Calculations on CdAg₂GeSSe₃ [P1] with HSE06 yield an enthalpy of formation of -0.41 eV per atom. With r2SCAN, we obtain for NpCdLi₂F₈ [I4̄] a formation energy relative to the convex hull of 8 meV/atom, a cohesive energy of the solid of 4.66 eV per atom, a theoretical density of 5.84 g/cm^3 and a formation energy E_f calculated with spin–orbit coupling (SOC) of -3.355 eV per atom. With MACE-MPA-0 (machine-learned potential), we obtain for Ni₂PtFe₃ [Pmma] a lowest zone-centre optic mode frequency (negative when imaginary) of 78.03 1/cm. Calculations on InCoLa₅ [P4/mmm] with r2SCAN + SOC yield a Co orbital magnetic moment (spin quantization axis along c) of 0.050 Bohr magnetons and a m_L(Co) with spins along the a direction of 0.050 Bohr magnetons.